First-principles data

Compound & Space group & Functional & Result \\
\hline
W$_{2}$(PO$_{4}$)$_{3}$ & P2$_{1}$/c & r²SCAN+U & maximum sphere-projected spin moment 0.95 μ_B; ΔE (lowest non-altermagnetic order minus lowest altermagnetic order) -1.7 meV per magnetic atom \\
V$_{3}$MnRu$_{4}$ & Pmmm & r2SCAN meta-GGA & maximum sphere-projected spin moment 3.75 μ_B \\
Sr$_{2}$CuO$_{2}$I$_{2}$ & I4/mmm & r²SCAN+U+rVV10 & maximum sphere-projected spin moment 0.58 μ_B \\
KMnW$_{2}$O$_{8}$ & C2/m & r²SCAN+U & maximum sphere-projected spin moment 3.30 μ_B \\
ScTi2 & Cmcm & r2SCAN meta-GGA & maximum sphere-projected spin moment 0.95 μ_B \\
CaCuGe$_{2}$O$_{6}$ & C2/c & r²SCAN+U & maximum sphere-projected spin moment 0.76 μ_B \\
NbNi$_{3}$Pt$_{4}$ & I4/mmm & r2SCAN meta-GGA & maximum sphere-projected spin moment 0.83 μ_B \\
Li$_{2}$EuSiSe$_{4}$ & I$\bar{4}$2m & r2SCAN meta-GGA & maximum sphere-projected spin moment 6.92 μ_B \\
CaVSi$_{4}$O$_{11}$ & Pna2$_{1}$ & r²SCAN+U & maximum sphere-projected spin moment 0.71 μ_B; mean spin splitting ⟨ΔE$_{s}$⟩ of the filled bands (topmost 1 eV) 0.001 eV; mean spin splitting ⟨ΔE$_{s}$⟩ of the empty bands (lowest 1 eV) 0.002 eV; ΔE (lowest non-altermagnetic order minus lowest altermagnetic order) 0.0 meV per magnetic atom \\
V$_{3}$NiRh$_{4}$ & Pmma & r2SCAN meta-GGA & maximum sphere-projected spin moment 1.14 μ_B \\
C$_{14}$H$_{8}$Mn$_{2}$N$_{12}$W & P$\bar{1}$ & r²SCAN+rVV10 & maximum sphere-projected spin moment 4.08 μ_B \\
NaOsF$_{8}$ & P4/nmm & r2SCAN meta-GGA & maximum sphere-projected spin moment 0.47 μ_B \\
CuNiPdO$_{4}$ & Imma & r²SCAN+U & maximum sphere-projected spin moment 1.62 μ_B; ΔE (lowest non-altermagnetic order minus lowest altermagnetic order) -19 meV per magnetic atom \\
MnNbTe$_{5}$ & Cmcm & r²SCAN+rVV10 & maximum sphere-projected spin moment 3.57 μ_B; ΔE (lowest non-altermagnetic order minus lowest altermagnetic order) -5.5 meV per magnetic atom \\
EuNi$_{12}$B$_{6}$ & R$\bar{3}$m & r2SCAN meta-GGA & maximum sphere-projected spin moment 6.67 μ_B \\
Sr2MnGeSe5 & Cmc21 & r²SCAN+rVV10 & maximum sphere-projected spin moment 4.29 μ_B; ΔE (lowest non-altermagnetic order minus lowest altermagnetic order) -2.7 meV per magnetic atom \\
FeSnF$_{6}$ & P$\bar{1}$ & r²SCAN+U & maximum sphere-projected spin moment 3.49 μ_B \\
Li$_{2}$Cr$_{2}$Si$_{4}$O$_{11}$ & P$\bar{1}$ & r²SCAN+U & maximum sphere-projected spin moment 3.06 μ_B \\
La$_{3}$P$_{2}$ & R$\bar{3}$m & r²SCAN+rVV10 & maximum sphere-projected spin moment 0.25 μ_B \\
Ti2Si & Pnma & r2SCAN meta-GGA & maximum sphere-projected spin moment 0.60 μ_B; ΔE (lowest non-altermagnetic order minus lowest altermagnetic order) -8.3 meV per magnetic atom \\
Sr4Y2Fe6O15 & Fmm2 & r²SCAN+U & maximum sphere-projected spin moment 3.70 μ_B; mean spin splitting ⟨ΔE$_{s}$⟩ of the filled bands (topmost 1 eV) 0.002 eV; mean spin splitting ⟨ΔE$_{s}$⟩ of the empty bands (lowest 1 eV) 0.016 eV; ΔE (lowest non-altermagnetic order minus lowest altermagnetic order) -19 meV per magnetic atom \\
Sr$_{2}$AgNpO$_{6}$ & C2/m & r2SCAN meta-GGA & maximum sphere-projected spin moment 1.07 μ_B \\
NiPt6Cu & P4/mmm & r2SCAN meta-GGA & maximum sphere-projected spin moment 1.08 μ_B \\
Y3MgFe & C2/m & r2SCAN meta-GGA & maximum sphere-projected spin moment 2.49 μ_B \\
CrRh12Zn3 & P4/mmm & r2SCAN meta-GGA & maximum sphere-projected spin moment 2.56 μ_B \\
Ni2WSe4 & I-42m & r²SCAN+rVV10 & maximum sphere-projected spin moment 0.66 μ_B; ΔE (lowest non-altermagnetic order minus lowest altermagnetic order) -68 meV per magnetic atom \\
NaCoF6 & R-3m & r²SCAN+U & maximum sphere-projected spin moment 1.52 μ_B \\
L21 Rh$_{2}$MnAl & - & r2SCAN meta-GGA & maximum sphere-projected spin moment 3.88 μ_B \\
TiCo4Ga5 & P4/mmm & r2SCAN meta-GGA & maximum sphere-projected spin moment 0.84 μ_B \\
Sr4CaRu3O12 & Im-3m & r2SCAN meta-GGA & maximum sphere-projected spin moment 1.39 μ_B \\
SrAg(CO3)2 & C2/c & r2SCAN meta-GGA & maximum sphere-projected spin moment 0.29 μ_B \\
U$_{3}$Ru$_{4}$Al$_{12}$ & P6$_{3}$/mmc & r2SCAN meta-GGA & maximum sphere-projected spin moment 2.20 μ_B; mean spin splitting ⟨ΔE$_{s}$⟩ of the filled bands (topmost 1 eV) 0.018 eV; mean spin splitting ⟨ΔE$_{s}$⟩ of the empty bands (lowest 1 eV) 0.020 eV \\